DFT results

compound & symmetry & system & functional & lowest optical phonon frequency at Γ (imaginary shown as negative) [cm-1] \\
\hline
Ag$_{2}$In$_{2}$Se$_{3}$S & Pm, no. 6 & +1% uniaxial strain parallel to [010] & PET-OMat-S (machine-learned potential) & 21.07 \\
OF$_{2}$ (oxygen difluoride) & I4$_{1}$/amd, no. 141 & under 2 GPa & HSE06+D3 & -34.63 \\
TiNiGe & Pnma, no. 62 & (001) biaxial strain, ε = -0.75% & r2SCAN & 112.4 \\
BBr$_{3}$ (boron bromide) & P6$_{3}$/m, no. 176 & under 1 GPa & r2SCAN+D3(BJ) & 38.99 \\